Computed values

crystal	space group	case	functional	remark	result
Y3CuGa3	C2/m	-	r2SCAN	-	resistivity–mean free path product along the worst axis 55.1 ×10⁻¹⁶ Ω m²
SnSi7	No. 115	(001)-plane biaxial strain: +2.4%	GFN1-xTB (tight binding)	-	calculated bandgap 0.3 eV
RbTlMgF4	No. 107	-	r2SCAN	-	energy separation between the two highest valence bands 1.58 eV
ScAlTe3	No. 40	-	r²SCAN and r²SCAN+rVV10	-	high-frequency dielectric constant 7.73; vibrational part of the static dielectric constant 4.16; refr. index 2.78; optical birefringence 0.583; normal-incidence reflectance below the band gap 0.222; electronic dipole polarizability 27.6 Å³ per formula unit
Be(NH3)2Cl2	No. 14	-	r²SCAN+rVV10	-	electron occupation of the 2p subshell per nitrogen atom 4.3; DOS-weighted average of E − E_VBM over occupied N 2p states -4.90 eV; electron occupation of the 1s subshell per hydrogen atom 0.5; DOS-weighted average of E − E_VBM over occupied H 1s states -5.82 eV; electron occupation of the 3p subshell per chlorine atom 5.5; DOS-weighted average of E − E_VBM over occupied Cl 3p states -0.84 eV
Na3NiH5	Cmcm	-	r2SCAN	-	single-crystal elastic constant C44 26.1 GPa; single-crystal elastic constant C55 24.7 GPa; single-crystal elastic constant C66 18.6 GPa
orthorhombic W2C (010)/hexagonal BaAgP (0001)	-	-	r²SCAN+rVV10	this method failed a lab check: work of separation	work of interfacial separation 0.97 J/m^2
IrAsSe	No. 29	at T = 600 K	r2SCAN	-	median free path of the heat carriers 59 nm; median group velocity of heat-carrying phonons 2.9 km s⁻¹; median relaxation time of heat-carrying phonons 19 ps